Calculated properties

formula  space group  theory  birefringence Δn calculated with HSE06  HSE06 refractive index
VO2F  Cc, no. 9  HSE06, on the structure from r2SCAN, of the electrons alone, at long wavelengths  0.466  1.944